Calculated properties

crystal; symmetry; theory; result
FeGaMnNb; P-43m; DFT (r2SCAN); unit cell volume (Z = 4) 230.5 Å³
orthorhombic MoO3Sr; -; DFT (r2SCAN); "cell volume 252.8 Å³; number of formula units Z 4"
As8Ga3V3; P-6; r2SCAN+rVV10; "unit cell volume 325.3 Å³; number of atoms in the cell 14"
Au5Cd; P-62m; DFT-LDA; unit-cell volume (Z = 1) 101.8 Å³